Simulation summary

When trigonal H2Ca2O3 (space group P-3m1) (uniaxial strain ∥ [11-20]: +1.6%) is calculated with HSE06 (remark: doubtful), the hole effective mass mh* harmonically averaged over directions is 1.551 m_e.
When hexagonal Na3Sr3AsPSb (space group P-6) is calculated with PBEsol, the hole effective mass mh* harmonically averaged over directions is 0.320 m_e and the ΔE_mix vs. P-62m Na3Sr3P2Sb and P-62m Na3Sr3As2Sb is 0.718 meV atom⁻¹.
When tetragonal KCu2VO4 (space group I-42m) is calculated with r2SCAN, the hole effective mass mh* harmonically averaged over directions is 1.081 m_e.
We ran r2SCAN on Cd6HgSe7 (space group R3m) and found that its hole effective mass mh* harmonically averaged over directions is 0.211 m_e.
We ran r2SCAN on orthorhombic CdMnTe2 (space group Pmm2) (remark: not the ground state) and found that its hole effective mass mh* harmonically averaged over directions is 0.232 m_e and its maximum spin magnetic moment on a single atom is 4.606 Bohr magnetons.
When monoclinic La2HfZrO7 (space group Cm) is calculated with r2SCAN (remark: doubtful), the hole effective mass mh* harmonically averaged over directions is 1.745 m_e.
When tetragonal Cs2RbTlCl4 (space group I4/mmm) is calculated with r2SCAN, the hole effective mass mh* harmonically averaged over directions is 0.879 m_e and the maximum phonon frequency at Γ (simulation cell) is 138.5 cm^-1.
When CsCu2P (space group I41/amd) (at 1 GPa) is calculated with AK13 (remark: doubtful), the hole effective mass mh* harmonically averaged over directions is 1.245 m_e.
When KRbLaYTe2S2 (space group P2/m) is calculated with r2SCAN, the hole effective mass mh* harmonically averaged over directions is 0.450 m_e and the maximum phonon frequency at Γ (simulation cell) is 222.4 cm^-1.
When monoclinic C7H4BrNO (space group P21) is calculated with rVV10 (remark: doubtful), the hole effective mass mh* harmonically averaged over directions is 6.915 m_e.